DFT results

Crystal, Space group, Case, Theory, Result
Pr2Co2SiC, Immm, -, PBE, theoretical density 6.72 g cm⁻³; decomposition energy (negative if stable) -11 meV/atom; DOS(EF) 0.87 per eV per atom
K2Hg5Se6, No. 115, -, r2SCAN, net spin moment 0.0 μB/atom
CaMgZnN2, No. 156, -, r2SCAN, net spin moment 0.0 μB/atom
Li4CaAs2, No. 166, -, r2SCAN, theoretical density 2.88 g cm⁻³; decomposition energy (negative if stable) 6 meV/atom; atomization energy per atom 3.01 eV/atom
zinc-blende aluminium phosphide, -, at 4.5 GPa, PBEsol, volume 20 Å^3/atom
CsCl-type RhZn, -, -, PBE, theoretical density 10.15 g cm⁻³; decomposition energy (negative if stable) -111 meV/atom; atomization energy per atom 3.79 eV/atom; DOS(EF) 0.59 per eV per atom
Hf2CN, No. 160, -, r2SCAN, cell parameter a 3.509 Å; cell parameter along the c axis 17.07 Å; theoretical density 10.48 g cm⁻³; average nearest-neighbour interatomic distance 2.133 Å
Si2GeSn, Pmm2, "+2.25% biaxial strain in the (001) plane, other dimensions held", GFN1-xTB (tight binding), lowest ω_opt(Γ) (< 0 if imaginary) 68.63 1/cm